Formula  Space group  Theory  Remark  Result
tetragonal Hf<sub>2</sub>VW<sub>3</sub>  P4/mmm, no. 123  r²SCAN  -  volume of the unit cell 102.4 Å³; number of formula units Z 1; volume per atom 17.06 Å³
B2SbP  P-4m2  PET-OMat-S+D3(BJ) (machine-learned potential)  -  unit cell volume 57.43 Å³; number of atoms in the cell 4; volume per atom 14.36 Å³
hexagonal ReRu<sub>3</sub>  P6<sub>3</sub>/mmc, no. 194  GGA-PBEsol  -  unit-cell volume (Z = 2) 108.7 Å³
cubic Cu<sub>4</sub>TiS<sub>4</sub>  P-43m, no. 215  r2SCAN+rVV10  -  unit cell volume 152.5 Å³; number of formula units Z 1; volume per atom 16.95 Å³
α-aluminum fluoride  R-3c, no. 167  mBEEF  -  unit cell volume (hexagonal axes) 267.2 Å³; number of atoms in the cell 24
Rb3U3Ge2O13  P-62c  r2SCAN+U  -  volume of the unit cell (Z = 2) 709.8 Å³
monoclinic InSbSe<sub>3</sub>  Cm, no. 8  HSE06+D3(BJ)  -  volume of the unit cell 248.1 Å³; number of atoms in the cell 10
corundum-type indium oxide  -  GGA-PBE  -  unit cell volume (hexagonal axes) 394.8 Å³; number of formula units Z 6; volume per atom 13.16 Å³
tetragonal ordered Cd<sub>0.5</sub>Hg<sub>0.5</sub>Te  P-4m2, no. 115  GGA-PBEsol  -  volume of the conventional unit cell (4 atoms) 137.7 Å³
rhombohedral Pb<sub>3</sub>Sn<sub>2</sub>SSe<sub>4</sub>  R3m, no. 160  MACE-MPA-0 (machine-learned potential)  -  unit-cell volume (hexagonal axes, 30 atoms) 858.7 Å³
Ti2Au3Sn3  Imm2  r²SCAN  -  cell volume (Z = 2) 371.2 Å³
hexagonal MgCo<sub>6</sub>Ge<sub>6</sub>  P-62m, no. 189  r²SCAN  -  cell volume (13 atoms) 166.3 Å³; volume per atom 12.79 Å³
O1-nickel dioxide  P-3m1, no. 164  rVV10  doubtful: it relaxed to a cell whose proportions differ from the given one's by over 8%  unit-cell volume (3 atoms) 29.97 Å³; volume per atom 9.990 Å³
VCo2Ge  Fm-3m  LDA  doubtful  unit cell volume 179.3 Å³; number of atoms in the cell 16; volume per atom 11.20 Å³
trigonal Li<sub>7</sub>Y<sub>3</sub>Ag<sub>2</sub>P<sub>6</sub>  P31m, no. 157  r2SCAN+rVV10  -  unit cell volume (Z = 1) 295.6 Å³
hexagonal TiNbAlC  P6<sub>3</sub>mc, no. 186  PET-MAD-S 1.6 (machine-learned potential)  -  unit cell volume (Z = 2) 112.9 Å³